First-principles data

| Crystal | Symmetry | Case | lab value | Method | Result |
|---|---|---|---|---|---|
| tetragonal Al3BaSi | I4mm | - | - | r2SCAN meta-GGA | elastic constant (C11) 88.8 GPa; elastic constant (C12) 34.9 GPa; elastic constant (C13) 45.8 GPa; elastic constant (C33) 97.9 GPa; elastic constant (C44) 59.3 GPa; elastic constant (C66) 43.3 GPa |
| tetragonal In2HgTe4 | I-42m | - | C33 44.7 GPa (defect stannite, single crystal, 77 K or room temperature, ultrasonic pulse superposition), C44 21.4 GPa (defect stannite, single crystal, ultrasonic pulse superposition), C66 24.1 GPa (defect stannite, single crystal, ultrasonic pulse superposition) | r2SCAN0 | elastic constant C33 39.8 GPa; elastic constant C44 19.4 GPa; elastic constant C66 27.0 GPa |
| hexagonal Ga3Au2Ba | P6/mmm | - | - | r2SCAN meta-GGA | unscreened plasma energy of free electrons 6.34 eV; least unscreened plasma energy over polarisations 6.05 eV; lowest plasmon 11.46 eV; plasmonic quality −ε1/ε2 at 633 nm 0.69; sunlight absorbed by an opaque piece 28 %; daylight through a 10 nm film 26 % |
| CdZnSe2 | Cm | - | - | r2SCAN+rVV10 and r2SCAN | strongest Raman line 50 cm-1; strongest Raman line percent of area 42; strongest Raman line efficiency 200 ×10⁻⁹ per cm per sr; total Raman efficiency 480 ×10⁻⁹ per cm per sr; mean electronic permittivity 6.50 |
| monoclinic Al2Mn4Bi2PbCaO16 | Pm | - | - | r2SCAN+U+rVV10 | volume 12.1 Å³/atom |
| ZnGaSnAs3 | Imm2 | - | - | r2SCAN+rVV10 | shear modulus 38 GPa; Young's modulus 95 GPa |
| HfZr4Ru | C2/m | - | - | r2SCAN meta-GGA | states at Fermi level with spin-orbit coupling 0.66 per eV per atom; cohesive energy with spin-orbit coupling 5.96 eV/atom |
| CeAgAsO | P4/nmm | - | - | r2SCAN meta-GGA | volume 17.8 Å³/atom |
| trigonal ordered Cd0.25Zn0.75S | P3m1 | - | - | DFT (PBEsol) | lowest optical phonon at the zone centre (negative if imaginary) 42.00 cm⁻¹; mean lattice thermal conductivity at 300 K 11.18 W/(m K); lattice thermal conductivity across the c axis at 300 K 12.71 W/(m K); lattice thermal conductivity along the c axis at 300 K 8.095 W/(m K); mean lattice thermal conductivity at 300 K with a single isotope of each element 11.91 W/(m K) |
| τ-Al3Co20B6 | - | double counting: fixed, bands: r2scan, kelvin: 600 | - | r2SCAN+DMFT at 600 K with a fixed double counting | magnetic ions' share of the states at the poorer edge of the gap by DMFT, taken as 0 if there is no gap or a wide band sets it 0.00 % |
| monoclinic PtSr2Ge | P21/m | - | - | r2SCAN meta-GGA | elastic constant (C11) 80.2 GPa; elastic constant (C12) 35.3 GPa; elastic constant (C13) 31.5 GPa; elastic constant (C22) 99.5 GPa; elastic constant (C23) 20.0 GPa; elastic constant (C33) 72.3 GPa |
| hexagonal ZnNiAc | P-6m2 | - | - | r2SCAN meta-GGA | field gradient Vzz (Ac) -12.7 ×10²¹ V/m²; field gradient's asymmetry (Ac) 0.00; field gradient Vzz (Ni) 3.98 ×10²¹ V/m²; field gradient's asymmetry (Ni) 0.00; quadrupole coupling size (Ni) 15.6 MHz; highest NQR line (Ni) 7.79 MHz |